formula; symmetry; system; theory; remark; result
Ta3S4; P63/m; -; DFT (r2SCAN); -; "vibrational entropy S_vib at T = 50 K 16.8 J/(mol K); vibrational entropy S_vib at T = 100 K 55.3 J/(mol K); vibrational entropy S_vib at T = 200 K 131.6 J/(mol K); vibrational entropy S_vib at T = 298 K 189.7 J/(mol K); vibrational entropy S_vib at T = 600 K 303.8 J/(mol K); vibrational entropy S_vib at T = 1000 K 391.3 J/(mol K)"
LaYSc₂; Cmmm; -; DFT (r2SCAN); -; "convex hull distance ΔE_hull 90 meV/atom; cohesive energy of the solid 3.94 eV per atom; D(EF) 1.28 per eV per atom; Sommerfeld parameter γ from the bare DOS at EF 12.12 mJ/(mol K²); calculated density 4.48 g/cm^3"
SrAu2Zn4; P42/mnm; -; DFT (r2SCAN); -; "convex hull distance ΔE_hull 8 meV/atom; cohesive energy of the solid 2.50 eV per atom; D(EF) 0.33 per eV per atom; Sommerfeld parameter γ from the bare DOS at EF 5.39 mJ/(mol K²); calculated density 9.43 g/cm^3; formation energy with SOC -0.438 eV per atom"
TiTaO₄; P2/c; (001) surface plane, 5.0 Å thick film; PBEsol+DMFT; -; Sommerfeld parameter γ 24.330 mJ/(mol K²)
Sr₂RhIrSi₂; P4̄m2; -; r2SCAN+rVV10; -; "convex hull distance ΔE_hull 0.0 meV/atom; cohesive energy of the solid 5.31 eV per atom; D(EF) 0.43 per eV per atom; Sommerfeld parameter γ from the bare DOS at EF 6.12 mJ/(mol K²); calculated density 6.02 g/cm^3; formation energy with SOC -0.814 eV per atom"
YPt₆Ga; P4/mmm; -; DFT (r2SCAN); -; "convex hull distance ΔE_hull 17 meV/atom; cohesive energy of the solid 5.88 eV per atom; D(EF) 0.69 per eV per atom; Sommerfeld parameter γ from the bare DOS at EF 13.04 mJ/(mol K²); calculated density 17.15 g/cm^3; formation energy with SOC -0.711 eV per atom"
W2AlB2; P4/mbm; -; DFT (r2SCAN); -; "convex hull distance ΔE_hull 4 meV/atom; cohesive energy of the solid 6.72 eV per atom; D(EF) 0.35 per eV per atom; Sommerfeld parameter γ from the bare DOS at EF 4.15 mJ/(mol K²); calculated density 12.76 g/cm^3; formation energy with SOC -0.320 eV per atom"
amorphous W51Y20P17Al12; -; -; DFT (r2SCAN); "a learned potential made the glass; the alloy has partly unmixed"; "S_vib(300 K) 4.09 k_B per atom; ZPE 32.9 meV/atom"